Computed values

crystal; symmetry; functional; total spin moment [μB per formula unit]
K4LiCe3Se8; R-3m; r2SCAN+rVV10; 1.00